tetragonal LaPd5InP2 [P4/mmm, tetragonal] / DFT-r2SCAN / energy above the convex hull: 20 meV per atom / cohesive energy (E_coh): 4.61 eV/atom / electronic density of states at the Fermi level N(EF): 0.44 per eV per atom / unrenormalized Sommerfeld coefficient γ0: 9.36 mJ/(mol K²) / mass density: 9.29 g cm⁻³
Sc2TiO [P63/mmc], on the lattice of Sc2ZrO / PBEsol+DMFT / Sommerfeld coefficient: 14.068 mJ/(mol K²)
V5S4 [I4/m], (101) surface, 5.9 Å film / PBEsol+DMFT / Sommerfeld coefficient: 27.873 mJ/(mol K²)
Zr2PtPdGa2 [P-6m2] / PBEsol+DMFT / Sommerfeld coefficient: 8.214 mJ/(mol K²)
monoclinic MgBe2Te3 [Cc, monoclinic] / PET-OMAD-S (machine-learned potential) / wavenumber of the lowest-lying optical phonon at the Brillouin zone centre (negative if imaginary): 52.68 cm-1 / average linear thermal expansion coefficient at 300 K: 7.750 ppm/K / Grüneisen constant γ at 300 K: 0.792 / molar heat capacity at constant pressure and 300 K: 131.34 J/(mol K) / entropy at 298.15 K: 184.44 J/(mol K)
La2Ir5Ga2 [R-3m] / DFT-r2SCAN / energy above the convex hull: 0.0 meV per atom / cohesive energy (E_coh): 6.23 eV/atom / electronic density of states at the Fermi level N(EF): 0.59 per eV per atom / unrenormalized Sommerfeld coefficient γ0: 12.51 mJ/(mol K²) / mass density: 14.04 g cm⁻³ / DFT+SOC formation energy: -0.756 eV/atom
monoclinic Ti2Nb6Rh [C2/m, monoclinic] / DFT-r2SCAN / energy above the convex hull: 73 meV per atom / cohesive energy (E_coh): 6.08 eV/atom / electronic density of states at the Fermi level N(EF): 1.17 per eV per atom / unrenormalized Sommerfeld coefficient γ0: 24.75 mJ/(mol K²) / mass density: 8.13 g cm⁻³
hexagonal HfZr2B6 [P6/mmm, hexagonal] / DFT-r2SCAN / energy above the convex hull: 1 meV per atom / cohesive energy (E_coh): 7.16 eV/atom / electronic density of states at the Fermi level N(EF): 0.08 per eV per atom / unrenormalized Sommerfeld coefficient γ0: 1.80 mJ/(mol K²) / mass density: 7.74 g cm⁻³ / DFT+SOC formation energy: -1.064 eV/atom
YRh3P [I4mm] / DFT-r2SCAN / energy above the convex hull: 15 meV per atom / cohesive energy (E_coh): 5.75 eV/atom / electronic density of states at the Fermi level N(EF): 0.42 per eV per atom / unrenormalized Sommerfeld coefficient γ0: 4.95 mJ/(mol K²) / mass density: 8.71 g cm⁻³
orthorhombic YSc2Mg [Immm, orthorhombic] / DFT-r2SCAN / energy above the convex hull: 69 meV per atom / cohesive energy (E_coh): 3.46 eV/atom / electronic density of states at the Fermi level N(EF): 1.29 per eV per atom / unrenormalized Sommerfeld coefficient γ0: 12.16 mJ/(mol K²) / mass density: 3.20 g cm⁻³
Ni2IrPdAl4 [R-3m] / DFT-r2SCAN / energy above the convex hull: 37 meV per atom / cohesive energy (E_coh): 5.15 eV/atom / electronic density of states at the Fermi level N(EF): 0.32 per eV per atom / unrenormalized Sommerfeld coefficient γ0: 6.16 mJ/(mol K²) / mass density: 8.43 g cm⁻³ / DFT+SOC formation energy: -0.785 eV/atom
Y2TiInN [P4/mmm], on the lattice of Y2HfInN / PBEsol+DMFT / Sommerfeld coefficient: 26.080 mJ/(mol K²)
trigonal PuMg2CrH8 [P-3m1, trigonal] / DFT-r2SCAN / energy above the convex hull: 58 meV per atom / cohesive energy (E_coh): 2.68 eV/atom / electronic density of states at the Fermi level N(EF): 0.28 per eV per atom / unrenormalized Sommerfeld coefficient γ0: 8.0 mJ/(mol K²) / mass density: 5.40 g cm⁻³ / DFT+SOC formation energy: -0.267 eV/atom
orthorhombic RuNi5 [Pmmn, orthorhombic], (010) slab, film 7.5 angstroms in thickness / PBEsol+DMFT / Sommerfeld coefficient: 47.448 mJ/(mol K²)
cubic ScMgPdZn [F-43m, cubic] / DFT-r2SCAN / energy above the convex hull: 18 meV per atom / cohesive energy (E_coh): 3.39 eV/atom / electronic density of states at the Fermi level N(EF): 0.52 per eV per atom / unrenormalized Sommerfeld coefficient γ0: 4.92 mJ/(mol K²) / mass density: 5.82 g cm⁻³
tetragonal NbNi2Al [P4/mmm, tetragonal], (110) slab, film 13.7 angstroms in thickness / PBEsol+DMFT / Sommerfeld coefficient: 6.812 mJ/(mol K²)
tetragonal TaW2Mo5 [I4/mmm, tetragonal] / PBEsol+DMFT / Sommerfeld coefficient: 9.520 mJ/(mol K²)
monoclinic Mg2In6Ga [C2/m, monoclinic] / DFT-r2SCAN / cohesive energy (E_coh): 2.33 eV/atom / electronic density of states at the Fermi level N(EF): 0.38 per eV per atom / unrenormalized Sommerfeld coefficient γ0: 8.01 mJ/(mol K²) / mass density: 6.30 g cm⁻³
CsHIF7 [P-1] / DFT-r2SCAN / vib. entropy (50 K): 62 J/(mol K) / vib. entropy (100 K): 131 J/(mol K) / vib. entropy (200 K): 233 J/(mol K) / vib. entropy (298 K): 307 J/(mol K) / vib. entropy (600 K): 457 J/(mol K) / vib. entropy (1000 K): 576 J/(mol K)
WTaMo4 [Cmmm] / PBEsol+DMFT / Sommerfeld coefficient: 7.476 mJ/(mol K²)
YbCd [Pm-3m] / DFT-r2SCAN / heat capacity at constant volume (50 K): 33.4 J/(mol K) / heat capacity at constant volume (100 K): 44.8 J/(mol K) / heat capacity at constant volume (200 K): 48.6 J/(mol K) / heat capacity at constant volume (298 K): 49.2 J/(mol K) / heat capacity at constant volume (600 K): 49.8 J/(mol K) / heat capacity at constant volume (1000 K): 49.8 J/(mol K)
Y4Bi3Sb [P2/c] / r2SCAN+rVV10 / energy above the convex hull: 1 meV per atom / cohesive energy (E_coh): 4.68 eV/atom / electronic density of states at the Fermi level N(EF): 0.11 per eV per atom / unrenormalized Sommerfeld coefficient γ0: 2.16 mJ/(mol K²) / mass density: 7.46 g cm⁻³ / DFT+SOC formation energy: -1.192 eV/atom
Y8C4O3 [C2/m] / DFT-r2SCAN / energy above the convex hull: 37 meV per atom / cohesive energy (E_coh): 6.41 eV/atom / electronic density of states at the Fermi level N(EF): 0.22 per eV per atom / unrenormalized Sommerfeld coefficient γ0: 8.0 mJ/(mol K²) / mass density: 5.39 g cm⁻³
monoclinic FeCo4Sn [C2/m, monoclinic] / PBEsol+DMFT / Sommerfeld coefficient: 85.32 mJ/(mol K²)
KBiGeS4 [P21/c] / r2SCAN+rVV10 / vib. entropy (50 K): 38.5 J/(mol K) / vib. entropy (100 K): 96.6 J/(mol K) / vib. entropy (200 K): 185.5 J/(mol K) / vib. entropy (298 K): 247.1 J/(mol K) / vib. entropy (600 K): 364.0 J/(mol K) / vib. entropy (1000 K): 451.5 J/(mol K)
monoclinic Ba2CeSbO6 [C2/m, monoclinic] / r2SCAN+U / vib. entropy (50 K): 29 J/(mol K) / vib. entropy (100 K): 88 J/(mol K) / vib. entropy (200 K): 189 J/(mol K) / vib. entropy (298 K): 267 J/(mol K) / vib. entropy (600 K): 424 J/(mol K) / vib. entropy (1000 K): 547 J/(mol K)
trigonal LaTiPt2Ge2 [P-3m1, trigonal] / PBEsol+DMFT / Sommerfeld coefficient: 9.054 mJ/(mol K²)
tetragonal Zr4Rh [I4/m, tetragonal] / DFT-r2SCAN / energy above the convex hull: 19 meV per atom / cohesive energy (E_coh): 5.98 eV/atom / electronic density of states at the Fermi level N(EF): 1.03 per eV per atom / unrenormalized Sommerfeld coefficient γ0: 12.20 mJ/(mol K²) / mass density: 7.48 g cm⁻³
Mg3RhIr2Sn3 [P-62m] / DFT-r2SCAN / energy above the convex hull: 55 meV per atom / cohesive energy (E_coh): 4.26 eV/atom / electronic density of states at the Fermi level N(EF): 0.44 per eV per atom / unrenormalized Sommerfeld coefficient γ0: 9.27 mJ/(mol K²) / mass density: 9.44 g cm⁻³ / DFT+SOC formation energy: -0.400 eV/atom
monoclinic Y3FeSe [P2_1/m, monoclinic] / DFT-r2SCAN / energy above the convex hull: 86 meV per atom / cohesive energy (E_coh): 4.64 eV/atom / electronic density of states at the Fermi level N(EF): 0.52 per eV per atom / unrenormalized Sommerfeld coefficient γ0: 6.10 mJ/(mol K²) / mass density: 5.33 g cm⁻³
Rh2Ni3 [Immm] / PBEsol+DMFT / Sommerfeld coefficient: 36.885 mJ/(mol K²)
monoclinic ScGa2AlN4 [P2/m, monoclinic] / DFT-PBEsol / wavenumber of the lowest-lying optical phonon at the Brillouin zone centre (negative if imaginary): 134.3 cm-1 / relative permittivity εr (electronic contribution, averaged over directions): 7.908 / average linear thermal expansion coefficient at 300 K: 10.21 ppm/K / Grüneisen constant γ at 300 K: 2.148 / molar heat capacity at constant pressure and 300 K: 155.28 J/(mol K) / entropy at 298.15 K: 136.56 J/(mol K)